First-principles data

G₀W₀@r²SCAN gives InAlO3 in Pnma (start: r²SCAN, carriers: electrons) a G0W0 electron effective mass along the lightest direction of 0.29 m0, a G₀W₀ conduction-band effective mass in the heavy-mass direction of 0.32 m0, an assured electron DOS mass mde from one-shot GW of 0.30 m0, a Nv*K* (electrons, G_0W_0) of 1 and an assured n-type complexity factor calculated with G0W0 of 1.